Calculated properties

Gd0.25Y0.75VO3 in Pnma, random alloy
functional: r²SCAN+U
site-averaged size of the atomic-sphere spin moment on gadolinium: 6.83 μB
site-averaged size of the atomic-sphere spin moment on vanadium: 1.52 μB

NiZnTe3O8 in C2
functional: r²SCAN+U
largest local moment: 1.70 μB
magnetization: 0.00 T
energy by which FM order is favored over the best competing order: -6 meV per magnetic atom

glassy GeAsTeSe (atomic ratio Ge:As:Te:Se = 34:30:22:14)
functional: r²SCAN with HSE06's shift
remark: a learned potential made the glass; this method failed a lab check: Tauc gap, between like materials
calculated optical band gap E_g from the Tauc plot: 0.563 eV

TiYN2 in R-3m
functional: r²SCAN
real part of the relative permittivity at 633 nm: -0.08
Im(ε) at 633 nm: 2.8

In3GaPAs3 in Cm, -2% biaxial strain in the (001) plane
functional: GW (G₀W₀@r²SCAN)
calculated electronic band gap: 0.67 eV

BaAu2O4 in I41/a
functional: r²SCAN + spin-orbit coupling
remark: The holes are so heavy that they may hop rather than move in bands, which the calculation assumes
intrinsic electrical conductivity in the a direction divided by the relaxation time at 900 K: 0.00015 ×10¹⁸ per Ω m s
c-axis electrical conductivity per relaxation time σ/τ of the undoped material at 900 K: 0.00027 ×10¹⁸ per Ω m s

FeBi2CaO6 in R3
functional: r²SCAN+U
mean Ca on-site force constant: 153 N/m
mean Bi on-site force constant: 192 N/m
mean Fe on-site force constant: 206 N/m
mean O on-site force constant: 126 N/m

Ta2Rh2InSb in I-42d, electrons
functional: r²SCAN + spin-orbit coupling
remark: The undoped crystal's own electrons and holes change the coefficient by 10 μV/K or more up to 10¹⁸ per cm³ at 900 K, and the second set's often at heavier doping and lower temperature too. Those values hang on the gap, and on giving electrons and holes the same relaxation time. HSE06 gives these bands a gap of 1.21 eV
Seebeck coefficient at 900 K and a carrier concentration of 1e+18 cm⁻³: -432 μV/K
Seebeck coefficient at 900 K and a carrier concentration of 1e+19 cm⁻³: -435 μV/K
Seebeck coefficient at 900 K and a carrier concentration of 1e+20 cm⁻³: -249 μV/K
Seebeck coefficient at 900 K and a carrier concentration of 1e+21 cm⁻³: -101 μV/K

Sn2Al3PtCa3 in P-62m
functional: r²SCAN
imaginary part of the interband dielectric function at 0.5 eV: 8.8
imaginary part of the interband dielectric function at 0.75 eV: 7.0
imaginary part of the interband dielectric function at 1 eV: 15
imaginary part of the interband dielectric function at 1.25 eV: 31
imaginary part of the interband dielectric function at 1.5 eV: 31
imaginary part of the interband dielectric function at 2 eV: 26

Cu2MgSnS4 in I-42m, Cu on Mg's site
functional: r²SCAN with HSE06 band edges
unpaired electron count at charge +1: 2
unpaired electron count at charge -1: 0.00

Au4NbZn3 in P4/mmm
functional: PET-MAD-S 1.6 (machine-learned potential)
atomic volume: 16.1 Å³/atom

MoV3 in Fm-3m
functional: r²SCAN
imaginary part of the interband dielectric function at 0.5 eV: 139
imaginary part of the interband dielectric function at 0.75 eV: 77
imaginary part of the interband dielectric function at 1 eV: 32
imaginary part of the interband dielectric function at 1.25 eV: 23
imaginary part of the interband dielectric function at 1.5 eV: 24
imaginary part of the interband dielectric function at 2 eV: 27

SrIn2USe4 in P2/m
functional: r²SCAN+rVV10 shifted to the HSE06 gap
refractive index nearly perpendicular to (100) at a wavelength of 589 nm: 2.91
refractive index at 589 nm at 6° to the c axis: 3.09
n_b(589 nm): 3.56

Zr2HfScO in P4/mmm
functional: r²SCAN
CIELAB lightness: 81
CIELAB a*: 0.00
b* value: -1
chroma C*: 1

Cs2SiB4S9 in C2
functional: r²SCAN+rVV10 shifted to the HSE06 gap
long-wavelength refractive index: 2.03
ion-clamped dielectric constant: 4.14
n(589 nm): 2.10
Δn(λ → ∞): 0.110
birefringence value (Δn) at λ = 589 nm: 0.124
Abbe value: 21

Rh3CeB2 in P6/mmm
functional: r²SCAN
CIELAB lightness: 77
CIELAB a*: 3
b* value: 3
chroma C*: 4

Au5Mg3 in P4/mmm
functional: r²SCAN
modulus of rigidity (G): 25.9 GPa
Young's modulus E: 71.8 GPa
Poisson ratio: 0.38
crystallographic density D_x: 12.5 g/cm3
modulus of hydrostatic compression: 102 GPa
universal anisotropy index A^U: 7.7

C17H14N2O in P-1
functional: r²SCAN+rVV10
∂E_g/∂p: -65.2 meV/GPa
calculated dE_g/d ln V: 0.76 eV
calculated direct band gap deformation potential ∂E_g,dir/∂ln V: 0.65 eV
modulus of hydrostatic compression: 11.6 GPa

IrZrPtS5 in P3m1
functional: r²SCAN+rVV10
atomic volume: 20.3 Å³/atom

Th2CeN4 in Pbam
functional: r²SCAN
E_hull: 14 meV/atom
cohesive energy of the solid: 6.74 eV/atom
crystallographic density D_x: 9.51 g/cm3
heat of formation with spin-orbit effects included: -1.745 eV/atom

ZnTe in F-43m, interstitial Zn, in the growth that favours it most
functional: r²SCAN+rVV10 with HSE06 band edges
formation energy for E_F in the middle of the band gap: 2.32 eV

Al4CO4 in Cmc21, +1% biaxial strain in the (001) plane
functional: evGW0@PBEsol
calculated direct band gap: 6.016 eV

NiTaSe5 in Cmcm
functional: r²SCAN+rVV10
first-neighbor distance r(Ni–Se): 2.37 angstrom
first-neighbor distance r(Ta–Se): 2.61 angstrom

HgSe in P3221, -1.5% uniaxial strain along [1-100]
functional: r²SCAN
lowest q = 0 optical phonon frequency ν_opt (minus sign if imaginary): 29.62 1/cm

Mn2NdBaO5 in P4/mmm
functional: r²SCAN
atomic volume: 13.3 Å³/atom

Bi2InSr2 in Cmc21
functional: r²SCAN+rVV10
DOS at the Fermi level (SOC included): 0.27 per eV per atom

PtRhMo2 in Pmmm
functional: BEEF-vdW
lowest q = 0 optical phonon frequency ν_opt (minus sign if imaginary): 107.2 1/cm

Pd7SrBa12 in R-3
functional: r²SCAN
EFG tensor eigenvalue V_zz for Sr: 0.66 ×10²¹ V/m²
EFG asymmetry parameter η at the Sr site: 0.00
absolute value of eQV_zz/h at the strontium nucleus: 4.85 MHz
highest NQR transition frequency for Sr: 0.808 MHz

ordered Cd0.5Zn0.5Se0.5Te0.5 in R3m
functional: r²SCAN
cell length a: 4.332 angstrom
length of lattice vector c: 21.19 angstrom
crystallographic density D_x: 5.560 g/cm3
nearest-neighbor distance averaged over all atoms: 2.552 angstrom
distance from selenium to the closest atom in its first coordination shell: 2.448 angstrom
maximum first-shell bond length around selenium: 2.661 angstrom

ZnCrIrO6 in P42nm
functional: r²SCAN
electron occupation of the 2p subshell per oxygen atom: 4.9
barycentre of the filled part of the O 2p band referenced to the Fermi energy: -3.97 eV

Au3Cu2La2 in C2/m, at 1 GPa
functional: r²SCAN
maximum first-shell bond length around copper: 3.473 angstrom
relative volume variation: -1.065 %

ZnGeO3 in Amm2, +1% uniaxial strain along [010]
functional: rigid-ion Morse (force field)
atomic volume: 14.0 Å³/atom